Calculated properties

We ran HSE06 on a (001)-oriented surface of orthorhombic Cs₃H₂F (Immm) (19.6 Å film) and found that its film thickness (nucleus to nucleus) is 17.46 angstrom and its shortest nearest-neighbor distance is 2.933 angstrom.